crystal, method, electron band mass [m_e]
paraelectric KH2AsO4, r²SCAN, 0.54